First-principles data

crystal	symmetry	method	remark	result
hexagonal InP	P-6m2	r2SCAN meta-GGA	-	cell volume (2 atoms) 43.16 Å³
tetragonal KLiTe	P4/nmm	r2SCAN+D3(BJ)	-	cell volume 174.6 Å³; number of atoms in the cell 6
Fe3Co4Zn	P4/mmm	r2SCAN meta-GGA	-	cell volume (Z = 1) 90.72 Å³; volume per atom 11.34 Å³
monoclinic Pd3Ag8	C2/m	DFT (PBEsol)	-	cell volume 352.1 Å³; number of formula units Z 2
orthorhombic TaSi	Cmcm	r2SCAN meta-GGA	-	cell volume (Z = 4) 121.0 Å³; volume per atom 15.12 Å³
rhombohedral Ti2W2C3	R-3m	r2SCAN meta-GGA	-	cell volume (hexagonal axes, 21 atoms) 231.8 Å³
tetragonal Au4ZrS4	I-42m	DFT-LDA	-	cell volume 381.3 Å³; number of formula units Z 2
LiN3	R-3m	HSE06 hybrid DFT	-	cell volume (hexagonal axes) 134.4 Å³; number of atoms in the cell 12
monoclinic TiMo2Si5Ge	C2	HSE06 hybrid DFT	-	cell volume 245.9 Å³; number of atoms in the cell 18
rocksalt NbC	Fm-3m	DFT-LDA	-	cell volume (8 atoms) 87.28 Å³
trigonal ordered Ga0.5Al0.5N	P3m1	SevenNet-l3i5 (machine-learned potential)	-	cell volume (4 atoms) 44.66 Å³; volume per atom 11.17 Å³
trigonal HfCSi2O8	P3	r2SCAN meta-GGA	-	cell volume 179.1 Å³; number of atoms in the cell 12
cubic ScGa	Pm-3m	RPBE	-	cell volume 39.02 Å³; number of formula units Z 1; volume per atom 19.51 Å³
α-quartz SiO2	P3221	DFT-LDA	-	cell volume 105.8 Å³; number of formula units Z 3
tetragonal LaMgMnSi2	I-4m2	r2SCAN meta-GGA	-	cell volume 199.6 Å³; number of atoms in the cell 10
CaPd3	Pm-3m	r2SCAN meta-GGA	-	cell volume (4 atoms) 68.28 Å³
rhombohedral ordered InP0.5Sb0.5	R3m	PET-OMat-S (machine-learned potential)	-	cell volume (hexagonal axes) 376.3 Å³; number of atoms in the cell 12
orthorhombic Cr3BO6	Pnma	r2SCAN+U	-	cell volume (Z = 4) 368.0 Å³
Ga4P2AsSb	I-4	DFT (PBEsol)	-	cell volume 361.5 Å³; number of formula units Z 2; volume per atom 22.59 Å³
tetragonal Pt8Pd	I4/mmm	PET-OMat-S (machine-learned potential)	-	cell volume (Z = 2) 280.3 Å³
cubic HfGa12	Fm-3m	r2SCAN meta-GGA	doubtful: two programs disagree under PBEsol	cell volume 1148 Å³; number of formula units Z 4
monoclinic Fe8Co2Rh	C2/m	r2SCAN meta-GGA	-	cell volume 261.6 Å³; number of formula units Z 2
ReSSe	P-3m1	rev-vdW-DF2	-	cell volume 111.6 Å³; number of atoms in the cell 6; volume per atom 18.61 Å³
cubic Zn3CdTe4	P-43m	Stillinger-Weber (force field)	-	cell volume 237.5 Å³; number of formula units Z 1